Calculated properties

We ran r2SCAN+U on InTiF6 [P-1] and found that its magnetic moment is 1.00 μB per formula unit.
We ran r²SCAN on KSbF6 [Fm-3m] and found that its magnetic moment is 0.00 μB per formula unit.
When K2Cd(TeO3)2 [R-3m] is calculated with r²SCAN, the magnetic moment is 0.00 μB per formula unit.
When Zr4NbWN6 [Pm] is calculated with r²SCAN, the magnetic moment is 0.00 μB per formula unit.